Crystal & Method & Cell volume [Å³] & Number of formula units Z \\
\hline
stannite Cu2HgSiTe4 & HSE12 & 450.1 & 2 \\